Calculations on C on B's site next to interstitial H in h-BN [P63/mmc] with hybrid DFT (HSE06) yield a complex binding energy (> 0 is attractive) for p-type limit, EF = Ev of -0.81 eV, a complex binding energy (> 0 is attractive) for EF = Ev + Eg/2 of 2.09 eV, a complex binding energy (> 0 is attractive) for n-type limit, EF = Ec of 0.54 eV and a complex binding energy (> 0 is attractive) for neutral defects of 3.78 eV. Calculations on Ba3Ca [P2/m] with DFT (r2SCAN) yield a logarithmic volume derivative of the magnetic moment of 0.47 and a bulk modulus of elasticity of 9.7 GPa. Calculations on the (110) facet of Ga1 Na1 Se4 Zn2 [I-4, no. 82] with r2SCAN+rVV10 (remark: perhaps lowered by a distortion) yield a γ_surf of 0.46 J m⁻². With hybrid DFT (HSE06), we obtain for Li2BaMg(PO4)2 [P-3] a phonon thermal conductivity along a at 300 K from the BTE with HSE06 force constants of 2.73 W/(m·K), a HSE06 phonon thermal conductivity in the b direction at 300 K from Boltzmann transport theory of 2.73 W/(m·K), a c-axis lattice thermal conductivity at 300 K from the Boltzmann transport equation with HSE06 of 1.73 W/(m·K), a phonon mean-free-path at a normalised accumulated thermal conductivity of 0.5 at 300 K (Peierls–Boltzmann equation, HSE06) of 25.8 nm, an average isotopically pure lattice thermal conductivity at 300 K (BTE, HSE06) of 2.42 W/(m·K) and a relative contribution of four-phonon processes to the scattering of heat-carrying modes at 300 K, from the Boltzmann transport equation with HSE06 of 10.9 %. Calculations on Ag1 Cd2 Ga1 S4 [I-42m, no. 121] (at a temperature of 300 K) with DFT (r2SCAN) yield a cubic anharmonicity of the forces at classical thermal amplitudes as a percentage of the harmonic term of 22, a four-phonon percentage of the total scattering rate of heat-carrying phonons of 31 and a 100 × κC/(κP + κC) of 4. With r2SCAN+rVV10, we obtain for C17H13AgClN3S [P-1, no. 2] a ⟨V_Bader⟩(Ag) of 24.1 Å^3, a ⟨V_Bader⟩(C) of 10.3 Å^3, a ⟨V_Bader⟩(N) of 13.0 Å^3, a ⟨V_Bader⟩(H) of 6.3 Å^3, a ⟨V_Bader⟩(S) of 23.6 Å^3 and a ⟨V_Bader⟩(Cl) of 31.0 Å^3. With DFT (r2SCAN), we obtain for Ni1 Si3 Zr3 [C2/m, no. 12] a Fermi-level density of states of 0.44 per eV per atom. With DFT (r2SCAN), we obtain for SrCaAl [P4/nmm] (on the lattice of SrCaZn) a ⟨dNN⟩ of 3.263 Å and a mean distance d_avg of the 9 nearest atoms from the Al site of 3.427 Å. With LAK, we obtain for As4 Ca1 Ir4 La1 [P4/mmm, no. 123] (+4.5% (001) biaxial strain) a volume of 20.5 Å^3/atom. With PET-OMat-S (machine-learned potential), we obtain for A15 Mo3Ir (+1% strain applied along the [111] axis) a softest optical mode frequency at q = 0 (negative if unstable) of 92.22 1/cm. With DFT (r2SCAN), we obtain for Ag1 Y3 [P4/mmm, no. 123] a CIE 1976 lightness of 76, an a* coordinate in CIELAB color space of 5, a CIELAB b* (+ yellow, − blue) of 4 and a C* (CIELAB color) of 6. With r2SCAN+rVV10, we obtain for As2 Ba1 Ca1 Cd1 [Cmc2_1, no. 36] a volume of 28.0 Å^3/atom. Calculations on Al incorporated on the Mg sublattice (Al_Mg) in Ca1 Mg3 N4 Si1 [I4_1/a, no. 88] (Wyckoff position 16f (0.03, 0.09, 0.56)) with r2SCAN with HSE06 band edges yield a (0/1+) level relative to the valence band maximum of 3.53 eV and a (0/1+) level's depth below the conduction band minimum of 0.17 eV. Calculations on As3 Co4 La2 Sb1 [Amm2, no. 38] with WC yield an electronic density of states near the Fermi level (within about 0.4 eV) of 0.741 states/eV per atom, a spin polarisation near the Fermi level of -24.94 % and a highest spin moment of any atom of 0.846 μB. With PET-OMat-S (machine-learned potential), we obtain for a neutral Pt vacancy (V_Pt) (site 1 of 2) in Cu3 Pt4 [R3, no. 146] (28-atom simulation cell, Cu-rich chemical potentials) a ΔEf of 1.17 eV. With r2SCAN+rVV10, we obtain for CH5N5O6PbS [P-1, no. 2] a hole effective mass along the a axis of 3.4 m_0 and a hole effective mass at 20° from the c* axis of 18 m_0.